Calculated properties

amorphous Ge24As30Te46 by r²SCAN+rVV10 (remark: a learned potential made the glass; this method failed its lab check; its conductivities tend to be low) -> Allen-Feldman thermal conductivity at 100 K 0.123 W/(m K), Allen-Feldman thermal conductivity at 150 K 0.128 W/(m K), Allen-Feldman thermal conductivity at 200 K 0.130 W/(m K), Allen-Feldman thermal conductivity at 250 K 0.131 W/(m K), Allen-Feldman thermal conductivity at 400 K 0.133 W/(m K), Allen-Feldman thermal conductivity at 500 K 0.133 W/(m K)